DFT results

Ga₂IrO₅ (space group P2/m, no. 10); r2SCAN+rVV10; volume of the conventional unit cell: 353.6 Å³; number of atoms in the cell: 32
MgNbPt (space group F-43m, no. 216); PBE; volume of the conventional unit cell (Z = 4): 238.1 Å³; volume per atom: 19.84 Å³
GeSeS (space group I212121); r2SCAN+rVV10; volume of the conventional unit cell (12 atoms): 302.3 Å³
Li₄TiS₃O (space group Cmc2₁, no. 36); SevenNet-l3i5 (machine-learned potential); volume of the conventional unit cell (Z = 4): 609.7 Å³
Ca₆AlCr₃Si₆O₂₄ (space group C2/c, no. 15); r2SCAN+U; volume of the conventional unit cell (160 atoms): 1714 Å³
Y5Al2Bi2 (space group Cmce); PBEsol; volume of the conventional unit cell: 984.2 Å³; number of formula units Z: 4
Ag₇Cu (space group I4/mmm, no. 139); HSE06; volume of the conventional unit cell: 273.0 Å³; number of atoms in the cell: 16; volume per atom: 17.06 Å³
BeZnSe2 (space group P3m1); PET-OMat-S (machine-learned potential); volume of the conventional unit cell (4 atoms): 81.80 Å³; volume per atom: 20.45 Å³
BaTlP (space group Pnma); r2SCAN; volume of the conventional unit cell: 378.4 Å³; number of atoms in the cell: 12
PbS (space group P6₃/mmc, no. 194); r2SCAN+rVV10; volume of the conventional unit cell (4 atoms): 127.5 Å³
Hg₂SeTe (space group I-42d, no. 122); PET-OMAD-S (machine-learned potential); volume of the conventional unit cell: 506.3 Å³; number of formula units Z: 4
Ca₂HfThBr₁₂ (space group Pmm2, no. 25); r2SCAN+D3(BJ); volume of the conventional unit cell: 453.9 Å³; number of formula units Z: 1; volume per atom: 28.37 Å³
MgHf₃N₄ (space group Pm-3m, no. 221); SCAN; volume of the conventional unit cell: 88.52 Å³; number of formula units Z: 1
BiInSn₆Te₈ (space group Fm-3m, no. 225); r2SCAN+rVV10; volume of the conventional unit cell (64 atoms): 2047 Å³
InAuCuSn (space group P3m1, no. 156); PET-MAD-S 1.6 (machine-learned potential); volume of the conventional unit cell (4 atoms): 81.89 Å³
InGaAlP₃ (space group C222₁, no. 20); r2SCAN; volume of the conventional unit cell: 528.6 Å³; number of formula units Z: 4
AlClF₄ (space group P2₁/c, no. 14); r2SCAN; volume of the conventional unit cell: 163.9 Å³; number of atoms in the cell: 12
SrSiO₃ (space group Pm-3m, no. 221); r2SCAN; volume of the conventional unit cell: 48.95 Å³; number of atoms in the cell: 5; volume per atom: 9.790 Å³
BaMg₂AgZn (space group I4mm, no. 107); PBEsol; volume of the conventional unit cell (Z = 2): 253.5 Å³
CoTe2 (space group P-3m1); r2SCAN+rVV10; volume of the conventional unit cell (3 atoms): 67.41 Å³
RbMoBr₄ (space group P2₁/c, no. 14); r2SCAN; volume of the conventional unit cell: 791.0 Å³; number of formula units Z: 4
YAgOSe (space group P4/nmm); MACE-MPA-0 (machine-learned potential); volume of the conventional unit cell (8 atoms): 151.1 Å³
TlSe-type InGaSe2 (space group I4/mcm); PET-OMat-S (machine-learned potential); volume of the conventional unit cell (16 atoms): 428.9 Å³
PtPdCd4 (space group P4/mmm); PET-OMat-S (machine-learned potential); volume of the conventional unit cell: 134.7 Å³; number of atoms in the cell: 6